* trigonal barium niobium vanadium oxide BaNbVO6 (space group P3): DFT-r2SCAN largest linear electro-optic coefficient 6.88 pm/V, (n³r)_max 61.7 pm/V, maximum n³r/ε with ε along the applied field 3.12 pm/V
* monoclinic Zn2Ba2As2O (space group C2/m): DFT-r2SCAN B/G 1.70, longitudinal sound velocity 4.11 km/s, shear-wave speed c_s 2.36 km/s, Debye sound velocity v_D 2.62 km/s, characteristic Debye temperature Θ 275 K, lower limit of lattice thermal conductivity 0.61 W/(m·K)
* hexagonal intermetallic CaPd3Au2 (space group P6/mmm): RPBE E_ads(OH) − E_ads(OOH) (RPBE) -3.374 eV
* hexagonal NiSe (space group P63/mmc): DFT-r2SCAN single-axis rms displacement u_rms (Ni, 0 K) 0.045 Å, single-axis rms displacement u_rms (Se, 0 K) 0.040 Å
* rhombohedral calcium platinum oxide Ca2Pt3O8 (space group R-3m), electrons: HSE06 with spin–orbit coupling Seebeck coefficient at 300 K and a carrier concentration of 1e+18 cm⁻³ -696 μV K⁻¹, Seebeck coefficient at 300 K and a carrier concentration of 1e+19 cm⁻³ -498 μV K⁻¹, Seebeck coefficient at 300 K and a carrier concentration of 1e+20 cm⁻³ -302 μV K⁻¹, Seebeck coefficient at 300 K and a carrier concentration of 1e+21 cm⁻³ -116 μV K⁻¹
* CuPuSnS3 (space group P21/m): DFT-r2SCAN E_coh 4.30 eV per atom, crystallographic density D_x 6.28 g/cm3, heat of formation with spin-orbit effects included -1.077 eV per atom
* TlNiO3 (space group Pnma), (121) surface, ending in O over 3 O: DFT-r2SCAN isotropic part of the surface stress tensor (positive for tension) 2.4 N/m
* monoclinic AgYCaSrSe4 (space group P2/m): r2SCAN+D3(BJ)-ATM ⟨ε_∞⟩ 6.141, static refractive index n(0) averaged over directions 2.478
* tetragonal iridium cobalt germanide IrCoGe4 (space group P4/mmm): DFT-r2SCAN cell volume per atom 16 Å3/atom
* YZr3Ir2 (space group Pmc21): DFT-r2SCAN crystallographic density D_x 9.67 g/cm3, signed distance to the hull of all other phases (positive above) 19 meV atom⁻¹, E_coh 6.68 eV per atom, density of states at the Fermi level 0.85 per eV per atom
* monoclinic yttrium scandium oxide YSc3O6 (space group P2_1/m), at T = 600 K: DFT-r2SCAN single-grain lattice thermal conductivity κ_l (a axis, 100 nm grain) 2.5 W/(m·K), phonon thermal conductivity in the b direction inside one 100 nm grain 4.4 W/(m·K), c-axis lattice thermal conductivity of a single 100 nm grain 2.9 W/(m·K)
* orthorhombic rubidium sodium gallium phosphide RbNa2GaP2 (space group Ibam): r2SCAN+rVV10 distance to the convex hull 80 meV atom⁻¹, E_coh 2.69 eV per atom, crystallographic density D_x 2.84 g/cm3